Compound	Space group	System	Theory	Change of net moment [μB]
indium titanate (In2TiO5)	Pnma, no. 62	neutral Ti vacancy (V_Ti), Ti-rich chemical potentials	r²SCAN	0.0
Mg2HgCdS4	I-42m, no. 121	neutral Hg vacancy (V_Hg), Hg-rich chemical potentials	r²SCAN	0.0